Simulation summary

Crystal; Symmetry; System; Theory; Remark; Result
cadmium zinc telluride CdZn2Te3; Cc; vacant zinc site, site 4a at 0.0 0.25 0.5; r2SCAN+rVV10 with HSE06 band edges; -; "(2-/0) CTL above the VBM 0.38 eV; (2-/0) CTL below the CBM 1.63 eV"
cubic ruthenium diselenide; -; antimony atom occupying a selenium lattice site; r2SCAN with HSE06 band edges; -; "acceptor ionization energy (-/0) 0.04 eV; (-/0) CTL below the CBM 1.22 eV"
HgBeS2; I-42d; S on Hg's site; r2SCAN with HSE06 band edges; -; "(2-/-) CTL above the VBM 2.01 eV; (2-/-) CTL below the CBM 0.48 eV"
bismuth palladium zirconium oxide Bi2PdZrO6; C2; vacant oxygen site, site 4c at 0.09 0.2 0.3; r2SCAN with HSE06 band edges; further charges may be stable; "(0/2+) CTL above the VBM 1.48 eV; (0/2+) CTL below the CBM 1.14 eV"
chalcopyrite InAlAs2; -; vacant arsenic site; HSE06; further charges may be stable; "(+/3+) CTL above the VBM 0.10 eV; (+/3+) CTL below the CBM 1.54 eV; (-/+) CTL above the VBM 1.25 eV; (-/+) CTL below the CBM 0.39 eV"
ZrS2; P63mc; Zr vacancy; r2SCAN+rVV10 with HSE06 band edges; -; "(0/2+) CTL above the VBM 0.41 eV; (0/2+) CTL below the CBM 1.37 eV; (2-/0) CTL above the VBM 1.18 eV; (2-/0) CTL below the CBM 0.60 eV; (4-/2-) CTL above the VBM 1.56 eV; (4-/2-) CTL below the CBM 0.22 eV"
amorphous SiO2; -; O vacancy, mean over sites; HSE06; "this method failed its lab check; a learned potential made the glass; HSE06 spreads holes too much in silica"; "(+/2+) CTL above the VBM 3.18 eV; (+/2+) CTL below the CBM 4.31 eV; (0/+) CTL above the VBM 1.93 eV; donor ionization energy (0/+) 5.56 eV; (2-/-) CTL above the VBM 7.08 eV; (2-/-) CTL below the CBM 0.41 eV"
xenotime-type scandium phosphate; -; interstitial lithium; r2SCAN with HSE06 band edges; further charges may be stable; "(0/+) CTL above the VBM 5.44 eV; donor ionization energy (0/+) 1.26 eV"
Mg3TeO6 (magnesium orthotellurate); R-3; vacant tellurium site, site 3b at 0 0 0.5; r2SCAN with HSE06 band edges; -; "(3+/4+) CTL above the VBM 0.05 eV; (3+/4+) CTL below the CBM 5.05 eV; (2+/3+) CTL above the VBM 1.37 eV; (2+/3+) CTL below the CBM 3.73 eV; (+/2+) CTL above the VBM 2.15 eV; (+/2+) CTL below the CBM 2.95 eV"
MgZnSe2; Cm; V on Mg's site, site 2a at 0.25 0 0.74; HSE06; -; "(0/+) CTL above the VBM 1.53 eV; donor ionization energy (0/+) 1.46 eV"
β-germanium nitride; P63/m; nitrogen interstitial; r2SCAN with HSE06 band edges; further charges may be stable; "(+/3+) CTL above the VBM 0.84 eV; (+/3+) CTL below the CBM 2.86 eV; (0/+) CTL above the VBM 1.77 eV; donor ionization energy (0/+) 1.93 eV; acceptor ionization energy (-/0) 2.08 eV"
Sn2TeS3; C2/m; fluorine atom occupying a tellurium lattice site; HSE06; further charges may be stable; "(0/+) CTL above the VBM 1.03 eV; donor ionization energy (0/+) 0.03 eV"
Ta2Ni3S8; Pbam; Ti on Ta's site; HSE06; -; "acceptor ionization energy (-/0) 0.38 eV; (-/0) CTL below the CBM 0.71 eV"
zircon-type ZrSiO4; -; vacant silicon site; HSE06; -; "(+/2+) CTL above the VBM 1.35 eV; (+/2+) CTL below the CBM 5.10 eV; (0/+) CTL above the VBM 1.70 eV; donor ionization energy (0/+) 4.75 eV; acceptor ionization energy (-/0) 2.49 eV; (-/0) CTL below the CBM 3.96 eV"
barium aluminum telluride BaAl2Te4; P4/nbm; tellurium antisite on the aluminum site, site 2d at 0.75 0.25 0.5; r2SCAN+rVV10 with HSE06 band edges; -; "(+/2+) CTL above the VBM 0.06 eV; (+/2+) CTL below the CBM 2.19 eV; (0/+) CTL above the VBM 1.13 eV; donor ionization energy (0/+) 1.12 eV; acceptor ionization energy (-/0) 1.57 eV; (-/0) CTL below the CBM 0.68 eV"
BaGeSi3O9; P-6c2; silicon antisite on the germanium site; DD-RSH-CAM; -; "(0/+) CTL above the VBM 1.75 eV; donor ionization energy (0/+) 6.69 eV"
MgO; Fm-3m; B on Mg's site next to Ti on Mg's site; HSE06; B_Mg–Ti_Mg can rearrange into a lower defect; "(2+/3+) CTL above the VBM 3.04 eV; (2+/3+) CTL below the CBM 3.50 eV; (+/2+) CTL above the VBM 4.89 eV; (+/2+) CTL below the CBM 1.65 eV; (0/+) CTL above the VBM 5.72 eV; donor ionization energy (0/+) 0.83 eV"
Y4GeO8; Pnma; nitrogen atom occupying an oxygen lattice site, site 4c at 0.4 0.25 0.31; r2SCAN with HSE06 band edges; -; "(2+/3+) CTL above the VBM 0.62 eV; (2+/3+) CTL below the CBM 4.39 eV; (+/2+) CTL above the VBM 1.02 eV; (+/2+) CTL below the CBM 3.99 eV; (0/+) CTL above the VBM 1.49 eV; donor ionization energy (0/+) 3.51 eV"
lanthanum zirconium oxide La4Zr3O12; P1; hafnium atom occupying a lanthanum lattice site, site 1a at 0.56 0.09 0.26; HSE06; -; "(0/+) CTL above the VBM 4.67 eV; donor ionization energy (0/+) 0.80 eV; acceptor ionization energy (-/0) 4.98 eV; (-/0) CTL below the CBM 0.49 eV"
HgCd2SeS2; Cmc21; nitrogen atom occupying a sulfur lattice site; r2SCAN+rVV10 with HSE06 band edges; -; "(2+/3+) CTL above the VBM 0.04 eV; (2+/3+) CTL below the CBM 1.35 eV"
a-Y2O3; -; carbon atom occupying an yttrium site, mean over sites; r²SCAN; "the same calculation in HSE06 failed its lab check; a learned potential made the glass"; "(0/+) CTL above the VBM 3.52 eV; acceptor ionization energy (-/0) 1.63 eV; (-/+) CTL above the VBM 2.58 eV"
MgCdO2; R3m; interstitial H; DD-RSH-CAM; -; "(0/+) CTL above the VBM 3.40 eV; donor ionization energy (0/+) 0.06 eV"
Ba3(VO)2(PO4)4; P-1; K on Ba's site, site 2i at 0.42 0.79 0.41; DD-RSH-CAM; further charges may be stable; "acceptor ionization energy (-/0) 1.99 eV; (-/0) CTL below the CBM 3.32 eV"
silver zinc tin telluride Ag2ZnSnTe4; I-4; vacant tin site; r2SCAN+rVV10 with HSE06 band edges; further charges may be stable; "(0/2+) CTL above the VBM 0.15 eV; (0/2+) CTL below the CBM 0.73 eV; acceptor ionization energy (-/0) 0.58 eV; (-/0) CTL below the CBM 0.30 eV; (2-/-) CTL above the VBM 0.74 eV; (2-/-) CTL below the CBM 0.14 eV"
Li6NBr3; Ibca; C on N's site, site 8a at 0 0 0; HSE06; -; "(0/+) CTL above the VBM 1.22 eV; donor ionization energy (0/+) 2.26 eV; acceptor ionization energy (-/0) 2.57 eV; (-/0) CTL below the CBM 0.92 eV"
monoclinic ZrO2; P21/c; Ca on Zr's site next to Mg on Zr's site; HSE06; the host may rearrange around Ca_Zr–Mg_Zr(-2); "(4-/2-) CTL above the VBM 2.03 eV; (4-/2-) CTL below the CBM 3.18 eV"
Hg3ZnS4; P-43m; Li on Hg's site; r2SCAN+rVV10 with HSE06 band edges; further charges may be stable; "(-/+) CTL above the VBM 0.06 eV; (-/+) CTL below the CBM 0.98 eV"
hafnium zirconium oxide Hf3ZrO8; P-1; aluminum atom occupying a hafnium lattice site, site 2i at 0.22 0.21 0.98; HSE06; -; "(-/+) CTL above the VBM 1.00 eV; (-/+) CTL below the CBM 4.51 eV"
BaSbO(BO3); Pnma; nitrogen atom occupying an oxygen lattice site, site 8d at 0.21 0.51 0.39; r2SCAN with HSE06 band edges; -; "acceptor ionization energy (-/0) 1.79 eV; (-/0) CTL below the CBM 3.04 eV"
La2(SeO3)3; Pnma; Ca on La's site; r2SCAN with HSE06 band edges; -; "acceptor ionization energy (-/0) 1.05 eV; (-/0) CTL below the CBM 4.00 eV"
3C-silicon carbide; -; pair made of interstitial hydrogen and a vacant carbon site; r²SCAN; -; (0/+) CTL above the VBM 1.62 eV
HfW2O8 (hafnium tungstate); P213; chlorine atom occupying an oxygen lattice site, site 4a at 0.48 0.48 0.48; HSE06; -; "(0/+) CTL above the VBM 3.79 eV; donor ionization energy (0/+) 1.65 eV"